Q: What does r²SCAN with spin-orbit coupling give for monoclinic tungsten trioxide (space group P21/c, #14)?
A: The r2SCAN+SOC band gap is 2.31 eV.
In the lab, WO3 (phase not stated) shows a band gap of 2.8 eV (orthorhombic).

Task: estimate the r²SCAN with spin-orbit coupling result for trigonal Pb2InSe2I (space group P3m1, #156).
Answer: r2SCAN+SOC band gap 0.06 eV